First-principles data

Q: What does RPBE give for the (10-14) surface of YPaC2 [R-3m]?
A: The nitrogen adsorption energy calculated with the RPBE functional is -0.83 eV.